Calculated properties

Hg3ZrTe2Br6 [C2/c]; r2SCAN+rVV10; magnetic moment per formula unit: 0.00 μB
CuInXeBr4 [R-3m, #166]; r2SCAN+rVV10; total spin moment per formula unit: 0.00 μB
Sr2CuGaO3S [P4/nmm, #129]; r2SCAN meta-GGA; magnetic moment: 0.00 μB/formula unit
CuPt-ordered Ga2AsP; r2SCAN meta-GGA; total magnetic moment per formula unit: 0.00 μB